Calculated properties

| Compound | Symmetry | System | Method | Remark | Result |
|---|---|---|---|---|---|
| amorphous Si54N46 (2.385 g/cm3) | - | - | r2SCAN with HSE06's shift | a learned potential made the glass; this method failed a lab check: refractive index | refractive index n at λ = 633 nm 2.641 |
| Mg3Al4C4S | #166 | - | r²SCAN | - | average volume per atom 12.3 Å^3/atom |
| Ag(BF4)2 | #12 | - | r2SCAN+rVV10 | - | mean net atomic charge of Ag from Bader analysis 1.38 e; mean net atomic charge of B from Bader analysis 2.52 e; mean net atomic charge of F from Bader analysis -0.80 e |
| LaSiBO5 stillwellite | #144 | B/Si site exchange, charge: 0 | r²SCAN | - | formation energy of a close antisite pair 1.49 eV |